## lutetium (101̄0) (P6₃/mmc)/lanthanum aluminate (011̄2) (R3̄c) stack
r2SCAN+rVV10 results
shortest distance across: 2.02 Å

## cubic Rh₂FeGa in Fm3̄m
r2SCAN results
states at the Fermi level: 0.98 per eV per atom

## amorphous Hf67Si18Bi15 oxide
r2SCAN+rVV10 results
remark: a learned potential made the glass; this method failed its lab check; its conductivities tend to be low
Allen-Feldman thermal conductivity (600 K): 0.781 W/(m K)

## monoclinic BaMn₂TiSi₂O₁₀ in P2₁/m
r2SCAN+U results
electron mass (along a): 2.7 m_e
electron mass (along b): 3.5 m_e

## triclinic BiV₅O₁₀ in P1
r2SCAN+U results
density: 5.67 g/cm³
energy above competing phases: 9 meV/atom

## orthorhombic LaLuSc₂O₆ in Pmn2₁, temperature: 300
Boltzmann equation in PET-MAD, on a structure that the potential relaxed and DFT didn't results
lattice thermal conductivity in its best direction at 300 K by the Boltzmann equation in a learned potential: 4.83 W/(m K)
lattice thermal conductivity in its worst direction at 300 K by the Boltzmann equation in a learned potential: 3.15 W/(m K)
ratio of the best direction's lattice thermal conductivity to the worst's at 300 K by the Boltzmann equation in a learned potential: 1.53
mean lattice thermal conductivity with one isotope of each element at 300 K by the Boltzmann equation in a learned potential: 3.90 W/(m K)

## monoclinic Ca₃AlN₃ in P2₁/c
r2SCAN results
mean electron mass: 0.45 electron masses

## monoclinic Na₂PbNpO₆ in P2₁/c
r2SCAN results
net moment: 0.00 μB per atom

## beta-trilithium nitride in P6₃/mmc, +3% shear strain between [11-20] and [1-100]
HSE06 results
mean distance to the nearest neighbour: 2.027 Å
shortest distance from N to its first shell of neighbours: 2.004 Å
longest distance from N to its first shell of neighbours: 2.353 Å

## rhombohedral GaB₄Sb₃P₂ in R3m
PET-OMat-S (machine-learned potential) results
energy of formation: 0.20 eV per atom

## Li2PbSe3 in Imm2
SG4 results
volume: 25.8 Å³ per atom

## monoclinic In₂AlCrTe₆ in C2/c
r2SCAN+rVV10 results
quadrupole coupling size (Al): 4.57 MHz
highest NQR line (Al): 1.37 MHz
field gradient Vzz (Cr): 1.13 ×10²¹ V/m²
field gradient's asymmetry (Cr): 0.50
quadrupole coupling size (Cr): 4.10 MHz
highest NQR line (Cr): 2.14 MHz

## PdRuSi2 in P4mm
MACE-MPA-0 (machine-learned potential) results
lowest optical phonon at the zone centre (negative if imaginary): 118.4 cm⁻¹

## delafossite CuNbN₂
r2SCAN results
electron mass (in the ab plane): 0.34 m_e
electron mass (along c): 0.40 m_e

## trigonal Mg₃Ag₂Zn₂Ga₄ in P3̄m1
r2SCAN results
interband ε2 (3 eV): 14
interband ε2 (5 eV): 2.9

## hexagonal Nb₂Co₃Al in P6₃/mmc, (101̄0) surface, 4.2 Å film
HSEsol results
remark: doubtful: it includes the strain energy of another functional's geometry
surface energy: 3.02 J/m²

## rhombohedral Ba₂LaRuO₆ in R3̄, -2% uniaxial strain along [11-20]
PBEsol results
remark: not the ground state
lowest optical phonon at the zone centre (negative if imaginary): 54.17 cm⁻¹

## tetragonal TbBi₂O₄Br in P4/mmm, (001) surface, terminated by a half layer of Br over Bi, from the bulk band edges
HSE06 results
remark: 4f levels left out
surface ionization energy: 7.40 eV

## Ba2MnAs2 in Ibam
r2SCAN+rVV10 results
quadrupole coupling size (Mn): 7.05 MHz
highest NQR line (Mn): 2.09 MHz
field gradient Vzz (As): -1.17 ×10²¹ V/m²
field gradient's asymmetry (As): 0.76
quadrupole coupling size (As): 8.81 MHz
highest NQR line (As): 4.81 MHz

## rhombohedral MnCr₂HfS₆ in R3
r2SCAN shifted to the HSE06 gap results
refractive index at 589 nm (across c): 4.08
refractive index at 589 nm (along c): 5.10

## monoclinic MgCdSe₂ in Cm, at 1 GPa
PBEsol results
remark: without LO-TO splitting
top optical phonon: 296 cm⁻¹

## Ca3CrN4 in Pnma, electrons
r2SCAN + SOC results
highest power factor over relaxation time (300 K): 5.8 ×10¹⁰ W/(m K² s)
highest power factor over relaxation time (600 K): 15 ×10¹⁰ W/(m K² s)
highest power factor over relaxation time (900 K): 21 ×10¹⁰ W/(m K² s)

## PdPt2Sb2 in R-3m, +2% uniaxial strain along [11-20], other dimensions held
r2SCAN results
mean distance to the nearest neighbour: 2.662 Å
shortest distance from Sb to its first shell of neighbours: 2.630 Å
longest distance from Sb to its first shell of neighbours: 2.846 Å

## tetragonal MgGaRhO₄ in P4₁22
HSE06 results
calculated least direct gap: 3.14 eV
calculated band gap with spin-orbit coupling: 3.15 eV

## monoclinic ThVO₄F in C2/m
r2SCAN results
energy above hull: 0.0 meV/atom
cohesive energy: 6.71 eV/atom
density: 5.27 g/cm³
formation energy with spin-orbit coupling: -3.442 eV/atom

## tetragonal WNi₆Zn in P4/mmm
r2SCAN results
field gradient Vzz (W): 3.62 ×10²¹ V/m²
field gradient's asymmetry (W): 0.00
field gradient Vzz (Zn): 0.78 ×10²¹ V/m²
field gradient's asymmetry (Zn): 0.00
quadrupole coupling size (Zn): 2.30 MHz
highest NQR line (Zn): 0.689 MHz

## rhombohedral lead(II) zirconate in R3̄, electron transport
r2SCAN + SOC results
Seebeck coefficient at 600 K (doping 1e+18 per cm³): -755 μV/K
Seebeck coefficient at 600 K (doping 1e+19 per cm³): -557 μV/K
Seebeck coefficient at 600 K (doping 1e+20 per cm³): -358 μV/K
Seebeck coefficient at 600 K (doping 1e+21 per cm³): -162 μV/K

## monoclinic C₁₃H₅F₅O₂ in P2₁
r2SCAN+rVV10 results
calculated least direct gap: 2.22 eV

## Rh4GeAs3 in Pm
r2SCAN results
bulk modulus: 176 GPa

## tetragonal Y₄Mg₃ in I4/mmm
r2SCAN results
remark: metallic, and in good metals electrons carry most of the heat
bulk over shear modulus: 1.84
longitudinal sound speed: 4.53 km/s
transverse sound speed: 2.54 km/s
mean sound speed: 2.83 km/s
Debye temperature: 274 K
minimum lattice thermal conductivity: 0.57 W/(m K)

## rhombohedral Cs₂Cu₃ZnF₁₂ in R3̄m
r2SCAN results
states at the Fermi level per eV per atom of its element (Cu 3d): 0.90
states at the Fermi level per eV per atom of its element (Zn 3d): 0.004
states at the Fermi level per eV per atom of its element (F 2p): 0.12

## rhombohedral RaVF₆ in R3̄m
LMBJ results
largest spin moment on one atom: 0.859 μB